Compound & Symmetry & System & Method & Remark & Result \\
\hline
CuInS2 & Pna21 & hole transport & r2SCAN+SOC & The undoped crystal's own electrons and holes change the coefficient by 10 μV/K or more up to 10¹⁹ per cm³ at 600 K and up to 10²⁰ at 900 K, and the second set's often at heavier doping and lower temperature too. Those values, of which some even have their sign reversed, hang on the gap, and on giving electrons and holes the same relaxation time. r2SCAN usually makes a gap too narrow. HSE06 gives these bands a gap of 1.21 eV & peak τ-scaled power factor σS²/τ at room temperature under the constraint abs(S) ≥ 100 μV K⁻¹ 10 ×10¹⁰ W/(m K² s) \\
Na2CuNbS4 & I-42m & - & PET-OMat-S (machine-learned potential) & - & bulk modulus 38 GPa \\
Ag4Bi2O5 & Pnna & - & r²SCAN & - & root-mean-square displacement of Ag along one axis at 0 K 0.046 Å; root-mean-square displacement of Bi along one axis at 0 K 0.034 Å; root-mean-square displacement of O along one axis at 0 K 0.063 Å \\
F6PtRb2 & P-3m1 & - & r²SCAN & - & maximum phonon frequency 604 1/cm; highest LO phonon frequency at Γ 604 1/cm; average phonon frequency 243 1/cm; θD (from mean phonon frequency) 466 K; largest phonon band gap 254 1/cm; vibrational zero-point energy 45.1 meV per atom \\
B4Y & P4/mbm & - & isotropic Eliashberg theory in r2SCAN & - & isotropic Eliashberg Tc 0.0 K \\
I-42d SiO2(100) contacted by P21/m ZrTe3(001) & - & - & r2SCAN+rVV10 with HSE06 band edges & this method failed a lab check: a barrier's change between two metals on one substrate & Ec − EF at the interface 2.84 eV; EF − Ev at the interface 4.99 eV \\
Sr3PdZn & P21/m & - & r²SCAN & - & mean net atomic charge of Sr from Bader analysis 1.12 e; mean net atomic charge of Pd from Bader analysis -2.01 e; mean net atomic charge of Zn from Bader analysis -1.36 e \\
Cu5O13Sc5 & P1 & - & r²SCAN & - & electron mass 8° off the [101] direction 3.0 mₑ; effective mass of electrons at an angle of 19° to the crystallographic b axis 6.2 mₑ; electron mass 22° off the [11−1] direction 7.1 mₑ \\
CaS3Sr2 & Immm & at 600 K & r2SCAN+rVV10 & - & cubic-to-harmonic force ratio in percent at classical thermal displacements 23; four-phonon percentage of the total scattering rate of heat-carrying phonons 13; percentage contribution of tunneling to thermal conductivity 4 \\
Co3Si & P63/mmc & +2.4% uniaxial strain along [0001], other dimensions held & PET-MAD-S 1.6 (machine-learned potential) & - & lowest zone-center optical phonon frequency (negative if imaginary) 71.78 1/cm \\
CuSSrTe2Y & Cmcm & - & PET-OMat-S+D3(BJ) (machine-learned potential) & - & Debye temperature ΘD from the average sound velocity 270.0 K \\
Co3Ga4 & C2/m & - & r²SCAN & - & Co 3d PDOS at EF (states/eV/Co atom) 0.35; Ga 4s PDOS at EF (states/eV/Ga atom) 0.021; Ga 4p PDOS at EF (states/eV/Ga atom) 0.11 \\
Se3Zr & P21/m & substitutional F on the Se site, site 2e at 0.74 0.25 0.45, in the growth that favours it most & r2SCAN+rVV10 with HSE06 band edges & further charges may be stable & formation energy in the +1 charge state with the Fermi level at the valence band maximum 0.76 eV; formation energy in the 0 charge state with the Fermi level at the valence band maximum 1.76 eV \\
P4/mmm TiAlN2(001) [rock salt (100)] on Pm-3m KZnF3(110), fit 3 & - & - & r2SCAN+rVV10 & - & smallest cross-interface atomic separation 1.89 Å; interface dipole -2.94 eV \\
Bi2TeO6 & P21/c & - & r²SCAN & - & mean net atomic charge of Bi from Bader analysis 1.99 e; mean net atomic charge of Te from Bader analysis 3.40 e; mean net atomic charge of O from Bader analysis -1.23 e \\
Pt0.5Ge0.5O2 & P42/mnm & disordered solid solution & HSE & The cell didn't keep the structure that is given, since the atoms of one kind of site moved 0.14 Å together, so its values are those of a distorted form & computed band gap 2.60 eV \\
BaLa2O4 & Cmcm & - & r²SCAN & - & Ba 5p orbital occupancy per atom 5.9; Ba 5p-band center vs. VBM (occupied states) -10.71 eV; La 5d orbital occupancy per atom 1.2; La 5d-band center vs. VBM (occupied states) -1.65 eV; La 4f orbital occupancy per atom 0.2; La 4f-band center vs. VBM (occupied states) -0.81 eV \\
O9Pb3TiZr2 & P3m1 & - & r²SCAN & - & C11 232 GPa; C12 113 GPa; C13 72.2 GPa; C33 197 GPa; C44 18.1 GPa; C14 14.5 GPa \\
KO3PbRb & C2/c & - & r²SCAN & - & cell volume per atom 19.7 Å^3/atom \\
AgTi2 & I4/mmm & Ta at infinite dilution & r²SCAN & it replaces Ti; with a chemical potential of -0.03 eV for the replaced atom & enthalpy of dissolution of the solute from its elemental form 0.52 eV \\
IrSTe2Y4 & P2/m & - & r2SCAN+rVV10 & - & ε2^inter(0.5 eV) 33; ε2^inter(0.75 eV) 22; ε2^inter(1 eV) 7.6; ε2^inter(1.25 eV) 4.1; ε2^inter(1.5 eV) 3.2; ε2^inter(2 eV) 4.1 \\
S2Sr3Te & Immm & substitutional N on the Te site & r2SCAN+rVV10 with HSE06 band edges & - & emission bandwidth at room temperature for electron capture by a center of charge 0 0.48 eV \\
I6Rb2Tc & Fm-3m & - & HSE & - & computed band gap 1.69 eV \\
O9P2SrV2 & Pnma & - & r2SCAN+U & - & Nv at room temperature 1.8e+20 cm^-3; separation of the two highest valence bands in the VBM spin channel 0.00 eV; separation of the valence-band edges of the two spin channels 2.22 eV \\
TeZr & P4/nmm & - & r2SCAN+rVV10 & - & G-modulus 38.0 GPa; E-modulus 92.0 GPa; Poisson coefficient 0.21; mass density 7.19 g cm⁻³; K 39.8 GPa; universal elastic anisotropy (AU) 2.7 \\
P63mc AlN(0001)A on P-3m1 MgO2H2(0001) & - & - & r2SCAN+rVV10 with HSE06 band edges & - & valence band offset ΔEv (positive if lower in MgO2H2) 1.85 eV; conduction band offset ΔEc (positive if lower in MgO2H2) 0.947 eV \\
CdCl8SnSr2 & P2/m & - & r2SCAN+rVV10 & - & main component Vzz of the EFG tensor at Sn 4.18 ×10²¹ V/m²; η of the EFG at Sn 0.04 \\
InSSeY & R3m & - & r2SCAN+rVV10 & - & computed minimum direct band gap 2.22 eV \\
NaIrS2 & P3m1 & - & DSH & - & computed Eg (direct) 2.616 eV \\
Ag9SrZn2 & I41/amd & - & r²SCAN & - & ε2^inter(3 eV) 1.8; ε2^inter(5 eV) 4.5 \\
Au4Ca3La3 & Amm2 & - & r²SCAN & - & absorption cross section per particle volume (C_abs/V) for a small sphere immersed in water, 400 to 700 nm 41 μm²/μm³; absorption cross section per particle volume (C_abs/V) for a small sphere immersed in water, 700 to 1350 nm 5.8 μm²/μm³ \\
Rh5TiZn2 & I4/mmm & neutral missing Rh atom (next to 8 Rh and 4 Ti), 32-atom cell, from the pure elements & PET-OMAD-S (machine-learned potential) & - & formation energy E_f 2.36 eV \\